Simulation summary

| Crystal | Space group | Functional | Result |
|---|---|---|---|
| PbGd₂O₂ | I4/mmm, tetragonal | DFT-r2SCAN | volume of the unit cell 213.1 Å³; number of atoms in the cell 10 |
| Cs₈Mn₃F₁₆ | P4/mmm, tetragonal | r2SCAN+U | volume of the unit cell (Z = 1) 571.9 Å³ |
| Ti2Ru3IrAl2 | P4/mmm | DFT (LDA) | volume of the unit cell 107.5 Å³; number of atoms in the cell 8 |
| K₂Ir₃Te₆ | R3̄, rhombohedral | r2SCAN+rVV10 | volume of the unit cell (hexagonal axes, 33 atoms) 979.4 Å³; volume per atom 29.68 Å³ |
| Ta₅B₆ | Cmmm, orthorhombic | DFT-r2SCAN | volume of the unit cell 234.1 Å³; number of atoms in the cell 22; volume per atom 10.64 Å³ |
| BaLa4ON4 | Imm2 | DFT-r2SCAN | volume of the unit cell (20 atoms) 386.2 Å³ |
| BiP | R3m, rhombohedral | rVV10 | volume of the unit cell (hexagonal axes, 6 atoms) 163.5 Å³ |
| ZrCu₂Sn | P6₃/mmc, hexagonal | MACE-MPA-0 (machine-learned potential) | volume of the unit cell 136.4 Å³; number of formula units Z 2; volume per atom 17.05 Å³ |